With derived from displacements and Berry phases for the dielectric response (r²SCAN+U), we obtain for monoclinic PtCu₂Y₂Sr₂BaO₁₀ [Cm, monoclinic] a lowest polar transverse optical phonon frequency ω_TO of 59 cm-1. With derived from displacements and Berry phases for the dielectric response (r²SCAN+U), we obtain for Cr4Ti5GeO18 [P1] a lowest polar transverse optical phonon frequency ω_TO of 146 cm-1.